Simulation summary

[r²SCAN+U] Ba8Mn8O23 (Amm2): electron effective mass me* along the b direction = 24 m_0
[r²SCAN] non-crystalline Al13.5Ge12.5Hf9.6O64.4 (remark: a learned potential made the glass): static dielectric constant ε0 = 10.4
[r²SCAN+rVV10 with HSE06 band edges] SiO2 (101) [P41212] with a WS2 (0001) [P63/mmc] overlayer: valence band offset (WS2 relative to SiO2) = 4.72 eV, conduction band offset (WS2 relative to SiO2) = -1.33 eV
[r²SCAN+rVV10] La2YSb3 (P-3m1): ρλ along the worst axis = 133 ×10⁻¹⁶ Ω m²
[r²SCAN] Ba3Au4In4 (I-43m): interband ε2 at 3 eV = 7.7, interband ε2 at 5 eV = 4.5
[r²SCAN] MoMn2PtN (P4/mmm): 450 nm reflectance = 44 %, 550 nm reflectance = 52 %, 633 nm reflectance = 54 %, 650 nm reflectance = 54 %
[r²SCAN] ScFe6Ga6 (Immm): maximum local moment m_max = 2.43 Bohr magnetons, Js = 0.839 T, Fermi-level spin polarization magnitude = 53 %, lowest energy among non-FM spin configurations, referenced to FM = 7 meV per magnetic atom
[HSE06] amorphous HfAl2O5, Co on Al's site, mean over sites (remark: this method missed its lab check; a learned potential made the glass): vertical defect level above Ev, charge state -2 to -1 = 3.61 eV, -2 → -1 charge transition level below the conduction band bottom, atoms fixed in the relaxed structure of charge state -2 = 2.12 eV
[r²SCAN with HSE06 band edges] NiBi2 deposited on 4H-SiC (000-1) (remark: this method failed its lab check): electron Schottky barrier = 1.36 eV, hole Schottky barrier = 1.77 eV
[r²SCAN] Ca2Fe2Ge2N (C2/m): G = 50.4 GPa, modulus of elasticity in tension = 125 GPa, Poisson's ratio ν = 0.24, density ρ = 4.91 g/cm^3, modulus of hydrostatic compression = 79.3 GPa, elastic anisotropy index Aᵁ = 0.62
[r²SCAN+rVV10] Ag (001)/MnP-type PtSi (210) interface: interface separation energy = 2.06 J/m², min(W_sep, 2γ_metal) = 2.06 J/m², θc = 54 degrees, equilibrium interfacial distance d0 = 1.75 Å
[DD-RSH-CAM] Zn2SnO4 (P4122), Li on Zn's site, site 4a at 0 0.22 0: trap level Et − Ev (0/1+) = 1.47 eV, trap depth Ec − Et (0/1+) = 3.34 eV, trap level Et − Ev (1-/0) = 1.94 eV, trap depth Ec − Et (1-/0) = 2.87 eV
[r²SCAN+rVV10] LiH2SI (Pmma): n(H 1s) per atom summed over filled states = 0.6, VBM-referenced center of mass of the occupied H 1s partial DOS = -5.50 eV, n(S 3p) per atom summed over filled states = 4.5, n(I 5p) per atom summed over filled states = 5.7, VBM-referenced center of mass of the occupied I 5p partial DOS = -0.85 eV
[r²SCAN] Zr5Al2Sn (I4/mcm): elastic constant C11 = 203 GPa, elastic constant C12 = 47.4 GPa, elastic constant C13 = 78.2 GPa, elastic constant C33 = 135 GPa, elastic constant C44 = 59.4 GPa, elastic constant C66 = 67.2 GPa
[r²SCAN] ordered GaAs0.875P0.125 (F-43m), neutral vacancy on the Ga sublattice, site 16e at 0.13 0.13 0.13, Ga-rich: formation energy before geometry optimization = 4.03 eV
[r²SCAN+rVV10 with HSE06 band edges] HgZn2Te3 (Cc), Li on Zn's site, site 4a at 0.0 0.25 0.5: trap level Et − Ev (1-/0) = 0.03 eV, trap depth Ec − Et (1-/0) = 1.41 eV